We ran r²SCAN on the (110) surface plane of tetragonal WSc2O6 in P42/mnm, No. 136 (terminated by O over 2 O) and found that its perpendicular relaxation of the outermost oxygen atoms away from the slab's central plane is -0.11 Å. We ran r²SCAN on ZnHgTe2 in P3m1 (-1.5% biaxial strain in the (11-20) plane) and found that its wavenumber of the lowest-lying optical phonon at the Brillouin zone centre (negative if imaginary) is 15.19 cm-1. We ran r2SCAN+rVV10 on tetragonal GaMnCu2Te4 in I-42m, No. 121 and found that its bulk resistivity times mean free path along the axis where the product is largest is 35.8 ×10⁻¹⁶ Ω m² and its transport spin polarisation is 100 %. We ran r²SCAN on Ca5Ag2Cd in I4/mcm and found that its second-order elastic constant C11 is 47.1 GPa, its second-order elastic constant C12 is 23.5 GPa, its second-order elastic constant C13 is 23.7 GPa, its second-order elastic constant C33 is 39.2 GPa, its second-order elastic constant C44 is 17.3 GPa and its second-order elastic constant C66 is 18.2 GPa. We ran r²SCAN on orthorhombic ZnAg3Ca4 in Pmm2, No. 25 and found that its second-order elastic constant C11 is 43.9 GPa, its second-order elastic constant C12 is 32.5 GPa, its second-order elastic constant C13 is 26.6 GPa, its second-order elastic constant C22 is 61.3 GPa, its second-order elastic constant C23 is 30.8 GPa and its second-order elastic constant C33 is 55.7 GPa. When yavapaiite-type HfBaP2O8 is calculated with PBEsol (remark: without LO-TO splitting), the highest-frequency Γ mode without LO–TO splitting is 1173 cm-1. We ran rev-vdW-DF2 on monoclinic WSrON2 in Cc, No. 9 and found that its crystal density is 8.12 g cm⁻³ and its energy above the lowest-energy combination of other phases is 5 meV per atom. We ran r²SCAN on orthorhombic ZnNi2La2 in Immm, No. 71 and found that its G is 19.3 GPa, its Young's modulus of elasticity is 53.4 GPa, its Poisson's ratio is 0.38, its crystal density is 7.52 g cm⁻³, its bulk modulus B is 74.3 GPa and its Ranganathan–Ostoja-Starzewski anisotropy index is 0.75.